Calculated properties

Within r²SCAN, tetragonal Mg2GaBi (space group P4/mmm) is found to have a states at the Fermi level of 0.30 per eV per atom.
orthorhombic V12MoSn3 (space group Pmmm) was studied in r²SCAN, where its states at the Fermi level equals 1.04 per eV per atom.
monoclinic Ag3Bi2GeTe6 (space group C2/m) was studied in r2SCAN+rVV10, where its states at the Fermi level equals 0.27 per eV per atom.
Within r²SCAN, monoclinic Hf4Pt3Au (space group Pm) is found to have a states at the Fermi level of 0.50 per eV per atom.
BaPd2Pt (space group R-3m) was studied in r²SCAN, where its states at the Fermi level equals 0.68 per eV per atom.
Within r2SCAN+rVV10, tetragonal Rb3Sb2OCl10 (space group I4/mmm) is found to have a states at the Fermi level of 0.25 per eV per atom.
Within r²SCAN, hexagonal Y4InN3 (space group P63/mmc) is found to have a states at the Fermi level of 0.23 per eV per atom.
Within r²SCAN, monoclinic Ti6TaMo2 (space group C2/m) is found to have a states at the Fermi level of 1.15 per eV per atom.